We ran rev-vdW-DF2 on MgGeIn2O5 (space group P3m1, #156) and found that its volume of the conventional unit cell is 115.6 Å³ and its number of atoms in the cell is 9.